First-principles data

o-B6S by r2SCAN meta-GGA -> total spin moment 0.00 μB/formula unit
NbTaAg2S4 (R3m) by r2SCAN meta-GGA -> total spin moment 0.00 μB/formula unit
VLi2S2 (P-4m2) by DFT (PBEsol) (remark: another spin order may be lower) -> total spin moment 2.98 μB/formula unit
Zn5Cd2Cl12 (P1) by r²SCAN+rVV10 -> total spin moment 0.00 μB/formula unit
GaTeCl (Pnnm) by r2SCAN meta-GGA -> total spin moment 0.00 μB/formula unit
Mg2CaBaSi2 (P4/nmm) by DFT (PBE) -> total spin moment 0.00 μB/formula unit
TiCr2Na2O6 (Cm) by r²SCAN+U -> total spin moment 0.00 μB/formula unit
In4Zr3Sc5N4 (P3m1) by DFT (PBEsol) -> total spin moment 0.00 μB/formula unit
Pb2MnN2 (I4/mmm) by DFT (PBEsol) (remark: another spin order may be lower) -> total spin moment 2.99 μB/formula unit
Heusler GaTaRu2 (Fm-3m) by r²SCANh -> total spin moment 0.00 μB/formula unit
BiLiTe2 (I41/amd) by r²SCAN+rVV10 -> total spin moment 0.00 μB/formula unit
WNiO4 (P-1) by DFT (PBEsol) (remark: not the ground state; doubtful: two programs disagree under PBEsol) -> total spin moment 2.00 μB/formula unit
ZnCdSi2As4 (I-4) by r²SCANh -> total spin moment 0.00 μB/formula unit
Zn2LiSb (Fm-3m) by r2SCAN meta-GGA -> total spin moment 0.00 μB/formula unit
WCrB2 (Amm2) by r2SCAN meta-GGA -> total spin moment 0.00 μB/formula unit
Bi3Pu4Sb (Pm-3m) by DFT (PBEsol) (remark: another spin order may be lower) -> total spin moment 20.23 μB/formula unit
CoCl2·4H2O (P21/c) by r²SCAN+U+rVV10 -> total spin moment 0.00 μB/formula unit
RbI2Br (Pnma) by r²SCAN+rVV10 -> total spin moment 0.00 μB/formula unit
C54 TiSi2 by DFT (PBEsol) -> total spin moment 0.00 μB/formula unit
NaVO3·H2O (P1) by r²SCAN+rVV10 -> total spin moment 0.00 μB/formula unit
SnRuSr2O6 (I4/m) by WC (remark: another spin order may be lower) -> total spin moment 2.0 μB/formula unit
Y2La2As3S (Cmmm) by r2SCAN meta-GGA -> total spin moment 0.00 μB/formula unit
InHgTi4C2 (P-6m2) by r2SCAN meta-GGA -> total spin moment 0.00 μB/formula unit
SnGaPd4 (Pmn21) by r2SCAN meta-GGA -> total spin moment 0.00 μB/formula unit
Sn2LiN3 (Cmc21) by r2SCAN meta-GGA -> total spin moment 0.00 μB/formula unit
In2CuMg2 (I4/mmm) by r2SCAN meta-GGA -> total spin moment 0.00 μB/formula unit
AlCr2TiC2 (P63/mmc) by TASK (remark: other calculations of this phase find no net moment) -> total spin moment 3.73 μB/formula unit
PtCoFe2N (P4/mmm) by r2SCAN meta-GGA -> total spin moment 7.73 μB/formula unit
SrGa2O4 (Cmcm) by r2SCAN meta-GGA -> total spin moment 0.00 μB/formula unit
Ga2Pt4FeMn (P4/mmm) by r2SCAN meta-GGA -> total spin moment 7.80 μB/formula unit
hexagonal LaO3H3 by DFT (PBEsol) -> total spin moment 0.00 μB/formula unit
C15 Au2Na by r²SCAN-L -> total spin moment 0.00 μB/formula unit